First-principles data

* FeNi2O6Pd (space group R3): r²SCAN+U isochoric heat capacity (50 K) 16 J/(mol K), isochoric heat capacity (100 K) 63 J/(mol K), isochoric heat capacity (200 K) 147 J/(mol K), isochoric heat capacity (298 K) 191 J/(mol K), isochoric heat capacity (600 K) 232 J/(mol K), isochoric heat capacity (1000 K) 243 J/(mol K)
* K6Na2MnW6O24·12H2O (space group R-3m): r²SCAN+U isochoric heat capacity (50 K) 240 J/(mol K), isochoric heat capacity (100 K) 562 J/(mol K), isochoric heat capacity (200 K) 945 J/(mol K), isochoric heat capacity (298 K) 1178 J/(mol K), isochoric heat capacity (600 K) 1470 J/(mol K), isochoric heat capacity (1000 K) 1612 J/(mol K)
* Ir2LaSi2 (space group I4/mmm): r2SCAN meta-GGA isochoric heat capacity (50 K) 31.0 J/(mol K), isochoric heat capacity (100 K) 67.0 J/(mol K), isochoric heat capacity (200 K) 100.5 J/(mol K), isochoric heat capacity (298 K) 112.5 J/(mol K), isochoric heat capacity (600 K) 121.5 J/(mol K), isochoric heat capacity (1000 K) 123.5 J/(mol K)
* Cs6GaK3Sb4 (space group P63/mmc): r²SCAN+rVV10 isochoric heat capacity (50 K) 239 J/(mol K), isochoric heat capacity (100 K) 311 J/(mol K), isochoric heat capacity (200 K) 339 J/(mol K), isochoric heat capacity (298 K) 344 J/(mol K), isochoric heat capacity (600 K) 349 J/(mol K), isochoric heat capacity (1000 K) 349 J/(mol K)
* MnPt7 (space group Fm-3m): r2SCAN meta-GGA isochoric heat capacity (50 K) 81.6 J/(mol K), isochoric heat capacity (100 K) 151.2 J/(mol K), isochoric heat capacity (200 K) 184.8 J/(mol K), isochoric heat capacity (298 K) 192.8 J/(mol K), isochoric heat capacity (600 K) 197.6 J/(mol K), isochoric heat capacity (1000 K) 199.2 J/(mol K)
* Sr2GdBiO6 (space group P21/c): r2SCAN meta-GGA isochoric heat capacity (50 K) 48 J/(mol K), isochoric heat capacity (100 K) 110 J/(mol K), isochoric heat capacity (200 K) 179 J/(mol K), isochoric heat capacity (298 K) 210 J/(mol K), isochoric heat capacity (600 K) 238 J/(mol K), isochoric heat capacity (1000 K) 245 J/(mol K)
* hafnium tritelluride (HfTe3) (space group P21/m): r²SCAN+rVV10 isochoric heat capacity (50 K) 49.6 J/(mol K), isochoric heat capacity (100 K) 80.8 J/(mol K), isochoric heat capacity (200 K) 94.4 J/(mol K), isochoric heat capacity (298 K) 97.2 J/(mol K), isochoric heat capacity (600 K) 99.2 J/(mol K), isochoric heat capacity (1000 K) 99.6 J/(mol K)
* CuScTe2 (space group C2/m): r²SCAN+rVV10 isochoric heat capacity (50 K) 41.2 J/(mol K), isochoric heat capacity (100 K) 74.0 J/(mol K), isochoric heat capacity (200 K) 92.0 J/(mol K), isochoric heat capacity (298 K) 96.0 J/(mol K), isochoric heat capacity (600 K) 98.8 J/(mol K), isochoric heat capacity (1000 K) 99.6 J/(mol K)
* IrLaO6Pd (space group P-31c): r2SCAN meta-GGA isochoric heat capacity (50 K) 34.2 J/(mol K), isochoric heat capacity (100 K) 75.6 J/(mol K), isochoric heat capacity (200 K) 138.6 J/(mol K), isochoric heat capacity (298 K) 173.7 J/(mol K), isochoric heat capacity (600 K) 208.8 J/(mol K), isochoric heat capacity (1000 K) 218.7 J/(mol K)
* germanium disulfide (GeS2) (space group I-42d): r2SCAN meta-GGA isochoric heat capacity (50 K) 18.0 J/(mol K), isochoric heat capacity (100 K) 36.6 J/(mol K), isochoric heat capacity (200 K) 57.3 J/(mol K), isochoric heat capacity (298 K) 65.7 J/(mol K), isochoric heat capacity (600 K) 72.3 J/(mol K), isochoric heat capacity (1000 K) 73.8 J/(mol K); vs experiment: GeS2 (phase not stated): heat capacity 15.702 cal/(mol K) (298 K)
* Bi2CaTe4 (space group R-3m): r²SCAN+rVV10 isochoric heat capacity (50 K) 100.1 J/(mol K), isochoric heat capacity (100 K) 147.0 J/(mol K), isochoric heat capacity (200 K) 166.6 J/(mol K), isochoric heat capacity (298 K) 170.8 J/(mol K), isochoric heat capacity (600 K) 173.6 J/(mol K), isochoric heat capacity (1000 K) 174.3 J/(mol K)
* CrGeO6W (space group P42nm): r²SCAN+U isochoric heat capacity (50 K) 12.6 J/(mol K), isochoric heat capacity (100 K) 47.7 J/(mol K), isochoric heat capacity (200 K) 116.1 J/(mol K), isochoric heat capacity (298 K) 157.5 J/(mol K), isochoric heat capacity (600 K) 203.4 J/(mol K), isochoric heat capacity (1000 K) 216.0 J/(mol K)
* GaInS3SeZn (space group P1): r2SCAN meta-GGA isochoric heat capacity (50 K) 49.0 J/(mol K), isochoric heat capacity (100 K) 97.3 J/(mol K), isochoric heat capacity (200 K) 144.2 J/(mol K), isochoric heat capacity (298 K) 159.6 J/(mol K), isochoric heat capacity (600 K) 170.8 J/(mol K), isochoric heat capacity (1000 K) 172.9 J/(mol K)
* PtAsS4 (space group C2/m): r²SCAN+rVV10 isochoric heat capacity (50 K) 27.0 J/(mol K), isochoric heat capacity (100 K) 71.4 J/(mol K), isochoric heat capacity (200 K) 119.4 J/(mol K), isochoric heat capacity (298 K) 134.4 J/(mol K), isochoric heat capacity (600 K) 145.8 J/(mol K), isochoric heat capacity (1000 K) 148.2 J/(mol K)
* NiCrO4·H2O (space group C2/c): r²SCAN+U isochoric heat capacity (50 K) 20.7 J/(mol K), isochoric heat capacity (100 K) 57.6 J/(mol K), isochoric heat capacity (200 K) 108.0 J/(mol K), isochoric heat capacity (298 K) 136.8 J/(mol K), isochoric heat capacity (600 K) 179.1 J/(mol K), isochoric heat capacity (1000 K) 198.9 J/(mol K)
* NiTiO3 (space group R3c): r²SCAN+U isochoric heat capacity (50 K) 7.0 J/(mol K), isochoric heat capacity (100 K) 31.0 J/(mol K), isochoric heat capacity (200 K) 72.5 J/(mol K), isochoric heat capacity (298 K) 94.0 J/(mol K), isochoric heat capacity (600 K) 115.5 J/(mol K), isochoric heat capacity (1000 K) 121.0 J/(mol K); vs experiment: NiTiO3 (R-3): heat capacity 99.3 J/(mol K) (298 K)
* gallium tantalate (GaTaO4) (space group Cmmm): r2SCAN meta-GGA isochoric heat capacity (50 K) 15.0 J/(mol K), isochoric heat capacity (100 K) 42.0 J/(mol K), isochoric heat capacity (200 K) 87.0 J/(mol K), isochoric heat capacity (298 K) 111.6 J/(mol K), isochoric heat capacity (600 K) 137.4 J/(mol K), isochoric heat capacity (1000 K) 145.2 J/(mol K)
* Cr4SnS8 (space group F-43m): r2SCAN meta-GGA isochoric heat capacity (50 K) 47 J/(mol K), isochoric heat capacity (100 K) 139 J/(mol K), isochoric heat capacity (200 K) 248 J/(mol K), isochoric heat capacity (298 K) 286 J/(mol K), isochoric heat capacity (600 K) 313 J/(mol K), isochoric heat capacity (1000 K) 321 J/(mol K)
* SrNi2P2 (space group I4/mmm): r2SCAN meta-GGA isochoric heat capacity (50 K) 32.0 J/(mol K), isochoric heat capacity (100 K) 69.5 J/(mol K), isochoric heat capacity (200 K) 103.0 J/(mol K), isochoric heat capacity (298 K) 114.0 J/(mol K), isochoric heat capacity (600 K) 122.0 J/(mol K), isochoric heat capacity (1000 K) 123.5 J/(mol K)
* Ba2Cd2O2SeTe (space group P3m1): r²SCAN+rVV10 isochoric heat capacity (50 K) 81.6 J/(mol K), isochoric heat capacity (100 K) 134.4 J/(mol K), isochoric heat capacity (200 K) 173.6 J/(mol K), isochoric heat capacity (298 K) 186.4 J/(mol K), isochoric heat capacity (600 K) 196.0 J/(mol K), isochoric heat capacity (1000 K) 198.4 J/(mol K)
* sodium perrhenate (NaReO4) (space group I41/a): r2SCAN meta-GGA isochoric heat capacity (50 K) 31.8 J/(mol K), isochoric heat capacity (100 K) 64.2 J/(mol K), isochoric heat capacity (200 K) 96.6 J/(mol K), isochoric heat capacity (298 K) 112.8 J/(mol K), isochoric heat capacity (600 K) 135.6 J/(mol K), isochoric heat capacity (1000 K) 144.0 J/(mol K); vs experiment: heat capacity 133.89 J/(mol K) (298 K)
* Ba3SrSi2 (space group Pmc21): r2SCAN meta-GGA isochoric heat capacity (50 K) 79.2 J/(mol K), isochoric heat capacity (100 K) 120.0 J/(mol K), isochoric heat capacity (200 K) 140.4 J/(mol K), isochoric heat capacity (298 K) 145.2 J/(mol K), isochoric heat capacity (600 K) 148.8 J/(mol K), isochoric heat capacity (1000 K) 149.4 J/(mol K)
* CaAl2Te4 (space group P4/nbm): r²SCAN+rVV10 isochoric heat capacity (50 K) 74.9 J/(mol K), isochoric heat capacity (100 K) 119.7 J/(mol K), isochoric heat capacity (200 K) 154.0 J/(mol K), isochoric heat capacity (298 K) 164.5 J/(mol K), isochoric heat capacity (600 K) 171.5 J/(mol K), isochoric heat capacity (1000 K) 173.6 J/(mol K)
* BaMnPr2S5 (space group I4/mcm): r2SCAN meta-GGA isochoric heat capacity (50 K) 75.6 J/(mol K), isochoric heat capacity (100 K) 144.9 J/(mol K), isochoric heat capacity (200 K) 194.4 J/(mol K), isochoric heat capacity (298 K) 209.7 J/(mol K), isochoric heat capacity (600 K) 220.5 J/(mol K), isochoric heat capacity (1000 K) 223.2 J/(mol K)